Ni2BeP2 in I4/mmm was studied in r²SCAN, where its unit-cell volume (Z = 2) equals 123.5 Å³.
pyrite-type RhSe₂ was studied in r²SCAN, where its unit-cell volume (Z = 4) equals 221.6 Å³.
Within r²SCAN, Cu₆GaO₈Cl in Fm3̄m, #225 is found to have a unit-cell volume (Z = 4) of 721.9 Å³.
Within r²SCAN, Na₄ReN₂S in P4/mmm, #123 is found to have a unit-cell volume of 133.2 Å³ and a number of atoms in the cell of 8.
Within optB88-vdW, Hf₃S₂SeTe₃ in P31m, #157 is found to have a unit-cell volume of 245.6 Å³ and a number of atoms in the cell of 9.
YCu₃Si₂ in C2/m, #12 was studied in r²SCAN, where its unit-cell volume equals 363.8 Å³ and its number of formula units Z equals 4.
Within GGA-PBEsol, InBN₂ in Cm, #8 is found to have a unit-cell volume of 180.4 Å³, a number of atoms in the cell of 16 and a volume per atom of 11.28 Å³.
Within PET-OMat-S (machine-learned potential), CaTaNO2 in I4/mcm is found to have a unit-cell volume (Z = 4) of 249.2 Å³.